We ran DFT-PBEsol on TiTaCu2 (space group Pmmm) (on the lattice of TiTaAl2) and found that its N(E) within ~0.2 eV of EF is 1.097 states/eV per atom, its mean Fermi speed is 3.677 10⁵ m/s, its orientationally averaged unscreened plasma frequency is 5.731 eV and its direction-averaged ρλ is 6.905 10⁻¹⁶ Ω m².
We ran LAK on LiIrIn2 (space group Fm-3m, #225) and found that its N(E) within ~0.2 eV of EF is 0.339 states/eV per atom and its mean Fermi speed is 9.589 10⁵ m/s.
When TiNbRu2 (space group P4/mmm, #123) is calculated with DFT-r2SCAN, the N(E) within ~0.2 eV of EF is 0.690 states/eV per atom, the mean Fermi speed is 3.699 10⁵ m/s, the orientationally averaged unscreened plasma frequency is 4.695 eV, the Drude ħω_p (ab-plane component) is 5.051 eV, the Drude plasma frequency for light polarized along c is 3.887 eV and the direction-averaged ρλ is 10.78 10⁻¹⁶ Ω m².
We ran DFT-PBEsol on NbRuRhGa (space group P4mm, #99) and found that its N(E) within ~0.2 eV of EF is 0.675 states/eV per atom, its mean Fermi speed is 3.911 10⁵ m/s, its polycrystalline shear modulus in the Voigt-Reuss-Hill approximation is 77.82 GPa, its Hill-averaged Young's modulus is 210.0 GPa, its second-order elastic constant C11 is 313.9 GPa and its second-order elastic constant C12 is 171.0 GPa.
When In2AuSb3 (space group P-3m1) is calculated with r²SCAN+SOC, the N(E) within ~0.2 eV of EF is 0.484 states/eV per atom.
We ran DFT (LDA) on beta-lithium aluminide (space group Fd-3m, #227) and found that its N(E) within ~0.2 eV of EF is 0.173 states/eV per atom and its mean Fermi speed is 5.474 10⁵ m/s.
We ran revPBE on Ge3Sn (space group P-4m2) (remark: doubtful) and found that its N(E) within ~0.2 eV of EF is 0.064 states/eV per atom.
When Li2AuSn (space group F-43m) is calculated with DFT-PBEsol, the N(E) within ~0.2 eV of EF is 0.250 states/eV per atom, the mean Fermi speed is 10.62 10⁵ m/s, the polycrystalline shear modulus in the Voigt-Reuss-Hill approximation is 28.61 GPa, the Hill-averaged Young's modulus is 74.99 GPa, the second-order elastic constant C11 is 80.49 GPa and the second-order elastic constant C12 is 58.71 GPa.
We ran LDA (VWN) on Ti2CS (space group P6_3/mmc, #194) and found that its N(E) within ~0.2 eV of EF is 0.241 states/eV per atom.
We ran PBE+D3(BJ) on HfSeTe (space group R3m, #160) (remark: doubtful) and found that its N(E) within ~0.2 eV of EF is 0.273 states/eV per atom.
When half-Heusler magnesium silver antimonide is calculated with DFT-PBEsol, the N(E) within ~0.2 eV of EF is 0.162 states/eV per atom and the mean Fermi speed is 7.129 10⁵ m/s.
When MoTaW2 (space group P4/mmm, #123) is calculated with DFT-PBE, the N(E) within ~0.2 eV of EF is 0.375 states/eV per atom and the mean Fermi speed is 7.936 10⁵ m/s.
We ran DFT-r2SCAN on Rh2CuAl (space group P4/mmm, #123) and found that its N(E) within ~0.2 eV of EF is 0.957 states/eV per atom and its mean Fermi speed is 2.845 10⁵ m/s.
When alpha-Zr (space group P63/mmc) is calculated with DFT-r2SCAN, the N(E) within ~0.2 eV of EF is 0.845 states/eV per atom, the orientationally averaged unscreened plasma frequency is 4.045 eV, the Drude ħω_p (ab-plane component) is 3.918 eV, the Drude plasma frequency for light polarized along c is 4.287 eV, the direction-averaged ρλ is 14.67 10⁻¹⁶ Ω m² and the ρλ figure of merit for basal-plane transport is 16.74 10⁻¹⁶ Ω m².
When AgAu3 (space group P-3m1, #164) is calculated with AM05, the N(E) within ~0.2 eV of EF is 0.272 states/eV per atom and the mean Fermi speed is 13.05 10⁵ m/s.
When TiNbC (space group P3m1, #156) is calculated with DFT-PBEsol, the N(E) within ~0.2 eV of EF is 0.968 states/eV per atom, the mean Fermi speed is 2.629 10⁵ m/s, the orientationally averaged unscreened plasma frequency is 4.199 eV, the Drude ħω_p (ab-plane component) is 4.300 eV, the Drude plasma frequency for light polarized along c is 3.989 eV and the direction-averaged ρλ is 8.547 10⁻¹⁶ Ω m².